First-principles data

With HSE06, we obtain for C<sub>12</sub>H<sub>18</sub>Cu<sub>4</sub>I<sub>4</sub>N<sub>4</sub> (P-1) a computed minimum vertical gap between the valence and conduction bands of 3.81 eV, a computed band gap with SOC of 3.70 eV and a computed smallest direct gap including spin–orbit coupling (SOC) of 3.70 eV.
With r²SCAN, we obtain for Sr<sub>2</sub>Ag<sub>4</sub>GaAl<sub>3</sub> (P-4m2) a CIELAB lightness L* of 89, a CIELAB a* of -2, a yellowness (b*) of 6 and a metric chroma C*<sub>ab</sub> of 7.
Calculations on TiZnIn<sub>2</sub> (P4/mmm) with r²SCAN yield a G-modulus of 54.3 GPa, an E-modulus of 137 GPa, a lateral contraction ratio ν of 0.26, a density of 7.68 g/cm^3, a bulk modulus of 94.2 GPa and a universal anisotropy index A^U of 0.01.
With r²SCAN, we obtain for ZrAgZn<sub>17</sub> (R3m) a Zr 4d orbital occupancy per atom of 3.9, an occupied Zr 4d band center relative to the Fermi level of -1.85 eV, an Ag 4d orbital occupancy per atom of 9.9, an occupied Ag 4d band center relative to the Fermi level of -5.13 eV, a Zn 3d orbital occupancy per atom of 10 and an occupied Zn 3d band center relative to the Fermi level of -7.96 eV.
Calculations on RbSrTaO<sub>4</sub> (P2<sub>1</sub>/m) with r²SCAN shifted to the HSE06 gap yield an optical absorption edge at 1 μm⁻¹ (direct transitions only) of 5.97 eV, a computed optical absorption onset relative to E<sub>g</sub> of 0.43 eV, an optical absorption edge at 10 μm⁻¹ (direct transitions only) of 7.18 eV, a direct-transition absorption coefficient α(589 nm) of 0.00 per μm and a theoretical maximum power conversion efficiency of a 0.5 μm thick solar cell from direct absorption of 0.0 %.
Calculations on NaGaH<sub>4</sub> (sodium gallium hydride) (Cmcm) with HSE06 yield a computed bandgap energy of 5.93 eV.
With r²SCAN+rVV10, we obtain for P6/mmm AlB2(0001) on I4/mmm MoSi2(110) an ideal work of separation (W<sub>sep</sub>) of 3.13 J/m2, a closest atomic contact across the interface of 2.14 angstrom and a ΔΦ (AlB<sub>2</sub> relative to MoSi<sub>2</sub>) of 1.87 eV.
Calculations on Tm<sub>2</sub>RuB<sub>6</sub> (Pbam) with r²SCAN yield an EFG tensor eigenvalue V<sub>zz</sub> for Ru of -3.13 ×10²¹ V/m², an asymmetry parameter η of the Ru EFG tensor of 0.09, a Ru NQCC (absolute value) of 34.9 MHz and a highest nuclear quadrupole resonance frequency of ruthenium of 10.4 MHz.
Calculations on Ir<sub>8</sub>FeCo (Cmmm) with MACE-MPA-0 (machine-learned potential) yield a polycrystalline shear modulus in the Voigt-Reuss-Hill approximation of 191.2 GPa, an E<sub>VRH</sub> of 482.3 GPa, a Poisson's ratio (Hill) of 0.261, a longitudinal sound velocity v<sub>l</sub> (polycrystalline) of 5.480 km s⁻¹, a v<sub>t</sub> (polycrystal) of 3.117 km s⁻¹ and a Debye temperature derived from elastic moduli of 428.6 K.
Calculations on BaTiSe<sub>2</sub>S (P4/mmm) with r²SCAN+rVV10 yield a reflectivity at 450 nm of 41 %, a reflectivity at 550 nm of 57 %, a reflectivity at 633 nm of 57 % and a reflectivity at 650 nm of 56 %.
Calculations on La4ZnGa3 (I4/mmm) with r²SCAN yield a bulk modulus B<sub>0</sub> of 54 GPa.
Calculations on the Al<sub>Hf</sub>–Ga<sub>Hf</sub> pair in HfZrO<sub>4</sub> (HZO) (Pc) (ordered alloy phase) with HSE06 (remark: the host may rearrange around Al_Hf–Ga_Hf(0)) yield an E<sub>bind</sub> (isolated defects minus complex) for Al<sub>Hf</sub><sup>0</sup> + Ga<sub>Hf</sub><sup>0</sup> ⇌ (Al<sub>Hf</sub>–Ga<sub>Hf</sub>)<sup>0</sup> of 1.69 eV.
Calculations on Mg<sub>2</sub>GdCu (I4/mmm) with HSE06 yield a volume per atom of 21.3 Å3/atom.
Calculations on ScPdAu (I4mm) with r²SCAN yield a Re ε<sub>r</sub> at 633 nm wavelength of 5.0 and an imaginary part of the relative permittivity at 633 nm of 5.3.
Calculations on MgNb<sub>2</sub>Si (Cmcm) with r²SCAN yield a density of 5.48 g/cm^3, a decomposition energy (negative if stable) of 337 meV per atom, an energy of cohesion of 4.97 eV atom⁻¹ and a total density of states (TDOS) at E<sub>F</sub> of 0.36 per eV per atom.
With r²SCAN+rVV10, we obtain for the (310) surface of Bi2Sb (I4/mmm) a surface formation energy of 0.44 J/m2.
With r²SCAN + SOC, we obtain for BaYCuS<sub>3</sub> (Cmcm) a carrier concentration n = p in the undoped material at 900 K of 1.8e+16 cm⁻³.
With HSE06, we obtain for Cd<sub>4</sub>MgSe<sub>2</sub>Te<sub>3</sub> (Imm2) a volume per atom of 32.4 Å3/atom.
Calculations on the (10-10) surface of InGa3Al2N6 (P31m) (14.5 Å film) with HSE06 yield a ⟨d<sub>NN</sub>⟩ of 1.897 angstrom, a slab thickness between the outermost nuclei of 13.22 angstrom and a minimum distance between any two atoms of 1.777 angstrom.
With r²SCAN+rVV10, we obtain for K<sub>2</sub>MgPu<sub>2</sub>Se<sub>6</sub> (C2/m) a Mg NQCC (absolute value) of 1.15 MHz and a highest nuclear quadrupole resonance frequency of magnesium of 0.345 MHz.
With PBE, we obtain for RbCuZrS<sub>3</sub> (Cmcm) a volume per atom of 23.2 Å3/atom.
Calculations on Sc<sub>4</sub>NiAg<sub>3</sub> (P4/mmm) with the RPA on a reaction (on r²SCAN's orbitals) yield a RPA energy released on H<sub>2</sub> uptake of 1.99 eV per molecule.
With r²SCAN+rVV10, we obtain for Rb3KNa2Bi2 (P3m1) (at 300 K) a median mean free path of heat carriers of 17 nm, a thermal-conductivity-weighted median phonon group velocity of 1.4 km s⁻¹ and a median τ of heat-carrying phonons of 12 ps.
With r²SCAN, we obtain for Pd<sub>3</sub>Cu<sub>3</sub>Sn<sub>2</sub> (Pmmm) (lattice parameters set to Ni<sub>3</sub>Cu<sub>3</sub>Sn<sub>2</sub> values) a D(E) averaged from about 0.2 eV below to about 0.2 eV above E<sub>F</sub> of 0.340 states/eV per atom, a polycrystalline shear modulus in the Voigt-Reuss-Hill approximation of 67.90 GPa, an E<sub>VRH</sub> of 188.6 GPa, a Poisson's ratio (Hill) of 0.389, a longitudinal sound velocity v<sub>l</sub> (polycrystalline) of 5.638 km s⁻¹ and a v<sub>t</sub> (polycrystal) of 2.402 km s⁻¹.
Calculations on C<sub>11</sub>H<sub>16</sub>O<sub>2</sub>S<sub>5</sub> (P2<sub>1</sub>) with r²SCAN+rVV10 yield an energy above the convex hull of 176 meV per atom, an energy of cohesion of 4.34 eV atom⁻¹ and a density of 1.57 g/cm^3.
Calculations on Ca<sub>2</sub>MgSe<sub>2</sub>F<sub>2</sub> (R-3m) with r²SCAN yield a net spin moment of 0.00 μ_B/atom.
Calculations on a dilute Mn solute in Ta3S2 (Aem2) with r²SCAN (remark: it replaces Ta; with a chemical potential of -0.21 eV for the replaced atom) yield a solution energy E<sub>sol</sub> (elemental solute reference) of 1.10 eV.
Calculations on Li<sub>2</sub>Rh<sub>2</sub>B (P4/mbm) with r²SCAN yield a ΔH<sub>f</sub> of -0.32 eV atom⁻¹.
Calculations on cubic RbCdF3 (Pm-3m) with r²SCAN yield a mean Bader charge on rubidium atoms of 0.91 e, a mean Bader charge on cadmium atoms of 1.50 e and a mean Bader charge on fluorine atoms of -0.80 e.
With r²SCAN, we obtain for La2OS2 (P21/c) (at 600 K) a 100 × F<sub>cubic</sub>/F<sub>harmonic</sub> at classical thermal displacements of 22, a percent of heat-carrying phonon scattering due to four-phonon processes of 6 and a percentage of lattice thermal conductivity from wave-like tunnelling of 19.
Calculations on the interface between gold(001) and W5Si3-type pentatungsten trisilicide (101) with r²SCAN+rVV10 yield a separation work of 2.95 J/m2, a W<sub>ad</sub> (capped at 2γ_metal) of 2.79 J/m2, an equilibrium wetting angle θ<sub>eq</sub> of 0 deg and a metal–substrate distance of 1.84 angstrom.
With r²SCAN, we obtain for BeCdSi2P4 (I-4) (remark: signs depend on the cell's orientation) an electronic contribution to the electro-optic coefficient r63 of 2.34 pm/V, an electronic contribution to the electro-optic coefficient r41 of 2.29 pm/V, an electronic contribution to the electro-optic coefficient r51 of 0.14 pm/V and an electronic contribution to the electro-optic coefficient r13 of 0.14 pm/V.